{"formula": "FeAl24B7N32", "sg": "P1", "xc": "r2SCAN", "remark": "the magnetic order is undecided", "total spin moment [μB per formula unit]": 5.00}
{"formula": "ZrTi2As2", "sg": "Pnma", "xc": "r2SCAN", "total spin moment [μB per formula unit]": 0.00}
{"formula": "cubic Heusler Mn3Ga", "xc": "WC", "remark": "not the ground state", "magnetic moment [μB per formula unit]": 2.99}
{"formula": "Au2MnGeSe4", "sg": "I-42m", "xc": "r2SCAN", "remark": "another spin order may be lower", "total spin moment per formula unit [μB]": 4.98}
{"formula": "TaNiPd", "sg": "P4/nmm", "xc": "r2SCAN", "total magnetic moment [μB/formula unit]": 0.00}
{"formula": "MgB2N2", "sg": "R-3m", "xc": "r2SCAN", "magnetic moment [μB/formula unit]": 0.00}
{"formula": "TiTa4Re4Os", "sg": "R-3m", "xc": "r2SCAN", "net magnetisation [μB per formula unit]": 0.00}
{"formula": "perovskite-type YRh3B", "xc": "PBE", "magnetic moment [μB per formula unit]": 0.00}
{"formula": "Rb2BaPb2UO9", "sg": "P-3c1", "xc": "HSE06", "total magnetic moment [μB/formula unit]": 0.00}
{"formula": "Ag16Sn7IrTe8S16", "sg": "Fmm2", "xc": "r²SCAN+rVV10", "magnetic moment [μB per formula unit]": 0.00}
{"formula": "Mn3Co3GaSn", "sg": "P4mm", "xc": "optB86b-vdW", "remark": "another spin order may be lower", "magnetic moment [μB/formula unit]": 10.64}
{"formula": "PtNi4", "sg": "I4/m", "xc": "r2SCAN", "net magnetic moment [μB/formula unit]": 3.41}